Simulation summary

* zinc-blende gallium arsenide: PBE unit cell volume (Z = 4) 189.9 Å³
* orthorhombic Mg3In11 [Immm]: r2SCAN unit cell volume 723.2 Å³, number of atoms in the cell 28, volume per atom 25.83 Å³